crystal & symmetry & method & result \\
\hline
aluminium tantalate & Pnc2 & DFT (r2SCAN) & upper bound on the polarization switching barrier 86.5 meV per atom; potential-well depth of the polar phase (upper limit) 86.5 meV per atom; E$_{nonpolar}$ − E$_{polar}$ 86.5 meV per atom \\
NiAsO3 & P1 & r2SCAN+U & upper bound on the polarization switching barrier 267 meV per atom; potential-well depth of the polar phase (upper limit) 267 meV per atom; E$_{nonpolar}$ − E$_{polar}$ 267 meV per atom \\
CaHfGe$_2$O$_7$ & C2 & DFT (r2SCAN) & upper bound on the polarization switching barrier 463 meV per atom; upper bound on the ideal switching field 171 MV/cm; E$_{nonpolar}$ − E$_{polar}$ 463 meV per atom \\